We ran vdW-DF on La2CuO4 (Cmce) (+3% uniaxial strain along [010]) and found that its average DOS within approximately ±0.4 eV of the Fermi level is 0.139 states/eV per atom.

We ran r²SCAN + spin-orbit coupling on holes in monoclinic Cu1 In1 S3 Sr1 (P21/m, No. 11) (remark: The undoped crystal's own electrons and holes change the coefficient by 10 μV/K or more up to 10¹⁸ per cm³ at 900 K, and the second set's often at heavier doping and lower temperature too. Those values hang on the gap, and on giving electrons and holes the same relaxation time. r2SCAN usually makes a gap too narrow. HSE06 gives these bands a gap of 1.67 eV) and found that its 900 K Seebeck coefficient when doped to 1e+18 carriers per cubic centimeter is 370 uV/K, its 900 K Seebeck coefficient when doped to 1e+19 carriers per cubic centimeter is 493 uV/K, its 900 K Seebeck coefficient when doped to 1e+20 carriers per cubic centimeter is 299 uV/K and its 900 K Seebeck coefficient when doped to 1e+21 carriers per cubic centimeter is 87 uV/K.

When cubic Sn1 Zn3 (Pm-3m, No. 221) is calculated with WC, the average DOS within approximately ±0.2 eV of the Fermi level is 0.377 states/eV per atom.

When hexagonal Ni3 Y1 Zn2 (P6/mmm, No. 191) is calculated with SevenNet-l3i5 (machine-learned potential), the frequency of the lowest Γ-point optical mode (negative values denote imaginary frequencies) is 25.79 1/cm.

We ran r²SCAN+U on trigonal Cl9 Cu2 Ni1 Rb3 (P-3m1, No. 164) and found that its minimum copper–chlorine bond distance d_min is 2.42 Å, its minimum nickel–chlorine bond distance d_min is 2.42 Å and its minimum rubidium–chlorine bond distance d_min is 3.43 Å.

We ran r²SCAN+rVV10 on cubic As2 Se1 Sr4 (Fd-3m, No. 227) and found that its Bader partial charge averaged over Sr sites is 1.43 e, its Bader partial charge averaged over As sites is -2.08 e and its Bader partial charge averaged over Se sites is -1.58 e.

We ran HSE06 + spin-orbit coupling on holes in Ba2Sr(PO4)2 (R-3m) and found that its peak thermoelectric power factor per relaxation time at 300 K is 13 ×10¹⁰ W/(m K² s), its peak thermoelectric power factor per relaxation time at 600 K is 22 ×10¹⁰ W/(m K² s) and its peak thermoelectric power factor per relaxation time at 900 K is 23 ×10¹⁰ W/(m K² s).

When monoclinic Np2 Si4 Tc3 (P21/c, No. 14) is calculated with r2SCAN, the avg. Bader vol. (Np) is 19.4 Å³, the avg. Bader vol. (Tc) is 17.3 Å³ and the avg. Bader vol. (Si) is 15.2 Å³.

We ran r²SCAN+rVV10 on a random alloy of Bi2Ge0.75Mn0.25Te4 (R-3m, No. 166) and found that its mixing energy is -1.3 meV atom⁻¹, its ΔH_mix/[x(1 − x)] is -0.049 eV per shared site and its crystal density is 7.32 g/cm3.

We ran HSE06 on monoclinic Mg1 Pb2 Sn1 Te4 (P2/m, No. 10) (remark: doubtful) and found that its m_e* is 0.22 mₑ.

We ran r²SCAN+rVV10 with HSE06 band edges on F-43m BAs(110) on I-42d SiO2(001) and found that its valence band offset ΔE_v (positive if lower in SiO2) is 4.52 eV and its conduction band offset ΔE_c (positive if lower in SiO2) is -1.56 eV.

When electrons in Cs3GeF7 (P4/mbm) is calculated with r²SCAN + spin-orbit coupling, the 300 K Seebeck coefficient when doped to 1e+18 carriers per cubic centimeter is -418 uV/K, the 300 K Seebeck coefficient when doped to 1e+19 carriers per cubic centimeter is -226 uV/K and the 300 K Seebeck coefficient when doped to 1e+20 carriers per cubic centimeter is -75 uV/K.

We ran r²SCAN+rVV10 on rhombohedral Cl4 Cs1 H18 N6 O8 Ru1 (R-3, No. 148) and found that its EFG tensor eigenvalue V_zz for Cs is 2.73 ×10²¹ V/m², its η_Q(Cs) is 0.00, its Cs NQCC (absolute value) is 0.227 MHz, its highest-frequency Cs NQR line is 0.049 MHz, its EFG tensor eigenvalue V_zz for Ru is 23.0 ×10²¹ V/m² and its η_Q(Ru) is 0.00.

We ran r2SCAN on tetragonal Rh3 V1 Zn2 (P4/mmm, No. 123) (remark: With all its spins parallel, the crystal lies 3.2 meV per spin above this order in r2SCAN, which is far more than in the model. So its spins don't follow the model, and none of these values can be relied on) and found that its average spin moment per V atom including induced moments is 0.63 μB.

We ran HSE06 on orthorhombic Ga1 La2 Mg1 Se5 (Cmc21, No. 36) and found that its theoretical bandgap is 0.00 eV.

When niobium indium carbide MAX phase (P63/mmc, No. 194) is calculated with r2SCAN, the unscreened intraband plasma energy is 4.24 eV, the lowest principal unscreened plasma frequency is 3.18 eV, the lowest plasmon energy ħω_pl is 17.50 eV, the solar-weighted absorptance of an optically thick sample is 48 %, the T_lum (film thickness 10 nm) is 24 % and the width of the energy range where the principal components of Re ε differ in sign is 0.00 eV.

We ran r2SCAN on monoclinic Na1 O5 Ti1 V1 (C2/c, No. 15) and found that its formation energy is -2.81 eV/atom.

We ran r2SCAN on tetragonal Hf1 Si4 Ti1 Zr4 (P4/m, No. 83) and found that its incompressibility is 141 GPa.

We ran r²SCAN with HSE06 band edges on a Ge_Mg center in triclinic Ge2 Mg1 O5 (P-1, No. 2) (remark: further charges may be stable) and found that its PL band width W(300 K) for hole capture by the 0 state is 0.72 eV.

When monoclinic Fe3 La1 Si6 Y2 (C2/m, No. 12) is calculated with PET-OMat-S (machine-learned potential), the formation energy is -0.64 eV/atom.

We ran HSE06 on triclinic Ag2 Ca1 F8 Zn1 (P-1, No. 2) and found that its theoretical bandgap is 2.86 eV.

When orthorhombic Al3 Ca4 Si1 (Pmm2, No. 25) is calculated with r2SCAN, the average DOS within approximately ±0.4 eV of the Fermi level is 0.548 states/eV per atom.

We ran r2SCAN on orthorhombic Ba2 Ge3 Pt1 (Fmmm, No. 69) and found that its barium 5d density of states at the Fermi energy per eV per barium atom is 0.46, its platinum 5d density of states at the Fermi energy per eV per platinum atom is 0.36, its germanium 4s density of states at the Fermi energy per eV per germanium atom is 0.014 and its germanium 4p density of states at the Fermi energy per eV per germanium atom is 0.48.

When monoclinic Nb3 S7 Te1 W1 (Pm, No. 6) (P = 4.5 GPa) is calculated with HSE06, the theoretical bandgap is 0.00 eV.